DFT results

DFT-LDA predicts that Co$_4$AgNi [P$\bar{6}$m2] (remark: another spin order may be lower) has a net magnetic moment of 7.42 μB per formula unit.
r2SCAN meta-GGA predicts that vacancy-ordered double perovskite Cs2MoCl6 [Fm-3m] has a magnetic moment of 2.00 μB per formula unit.
r²SCAN+rVV10 gives ErNb4Se8 [P-6m2] (remark: 4f moments left out) a magnetic moment of 0.00 μB per formula unit.
HSEsol predicts that Cu2NiO3 [Pmmn] (remark: not the ground state) has a total spin moment of 4.00 μB per formula unit.
DFT (PBE) gives MgFe$_{12}$Cd$_{12}$Al$_4$ [I$\bar{4}$3m] (remark: another spin order may be lower) a net magnetic moment of 27.43 μB per formula unit.
r²SCAN+U predicts that Sr$_2$CoRuO$_6$ [C2/m] has a magnetic moment per formula unit of 0.00 μB.
r²SCAN+U predicts that LaSc(BO$_3$)$_2$ [R$\bar{3}$] has a magnetic moment per formula unit of 0.00 μB.
r²SCANh gives Ge$_9$Si [I$\bar{4}$] a magnetic moment of 0.00 μB per formula unit.
r²SCAN+rVV10 gives CsCaBr$_3$ [Pnma] a magnetic moment per formula unit of 0.00 μB.
r²SCAN+U predicts that Li$_5$TiCl$_8$ [Cmmm] has a magnetic moment per formula unit of 0.00 μB.
optB86b-vdW predicts that B20 CrGe [P213] (remark: other calculations of this phase find no net moment) has a total magnetic moment of 0.72 μB/formula unit.
DFT (PBEsol) predicts that AuCrTe2 [P-3m1] (remark: another spin order may be lower) has a magnetic moment per formula unit of 3.17 μB.
r²SCAN+rVV10 predicts that RuNF$_2$ [P2/m] (remark: the magnetic order is undecided) has a magnetic moment per formula unit of 0.07 μB.
r2SCAN meta-GGA gives cubic Gd$_2$O$_3$ a total magnetic moment of 0.00 μB/formula unit.
r2SCAN meta-GGA gives Na$_4$B$_5$C$_5$ [Cm] a net magnetic moment of 0.00 μB/formula unit.
r²SCAN+rVV10 gives RbHf$_2$Zr$_2$N$_5$ [R$\bar{3}$m] a magnetic moment per formula unit of 0.00 μB.
r2SCAN meta-GGA predicts that TlSn4 [P-3m1] has a magnetic moment of 0.00 μB/formula unit.
r2SCAN meta-GGA predicts that LiPb$_2$CuO$_4$ [I4mm] has a magnetic moment of 0.00 μB per formula unit.
r2SCAN meta-GGA predicts that Pd$_2$AuGaO$_5$ [C2/m] has a net magnetic moment of 0.14 μB per formula unit.
r²SCAN+rVV10 gives BeZnGe$_2$As$_4$ [I$\bar{4}$2m] a magnetic moment of 0.00 μB per formula unit.
r²SCAN+rVV10 gives CdAlSbTe [Pmn2$_1$] a magnetic moment per formula unit of 0.00 μB.
r2SCAN meta-GGA gives UO$_2$(SO$_4$) [P3$_1$] a total spin moment of 0.00 μB/formula unit.
r²SCAN+U gives Mg$_{30}$CoSnO$_{32}$ [P4/mmm] a total magnetic moment of 0.00 μB/formula unit.
r2SCAN meta-GGA gives Ba$_2$FeTaO$_6$ [Fm$\bar{3}$m] a magnetic moment of 0.00 μB per formula unit.
r2SCAN meta-GGA predicts that Ta$_2$Co$_3$Ga [P6$_3$/mmc] has a total magnetic moment per formula unit of 6.2 Bohr magnetons.
r2SCAN meta-GGA predicts that Li3SrMnN3 [R-3] has a magnetic moment of 0.00 μB/formula unit.
r²SCAN+rVV10 gives Rb$_7$Ca$_2$Y$_7$Se$_{16}$ [R3m] a net magnetic moment of 0.00 μB per formula unit.
r²SCAN+rVV10 predicts that Cs$_2$LiP [P6$_3$/mmc] has a net magnetic moment of 0.00 μB per formula unit.
r2SCAN meta-GGA predicts that Co$_3$RhO$_6$ [R3] has a net magnetic moment of 0.00 μB per formula unit.
HSEsol predicts that spinel Fe$_2$GeO$_4$ (remark: in its own antiferromagnetic order) has a net magnetic moment of 0.00 μB per formula unit.
r²SCAN+rVV10 gives Mg$_5$Ni$_2$ZnSb$_2$Te$_4$ [R3m] a net moment per formula unit of 0.00 μB.
r2SCAN meta-GGA gives SrTc$_2$P$_2$ [I4/mmm] a magnetic moment of 0.82 μB per formula unit.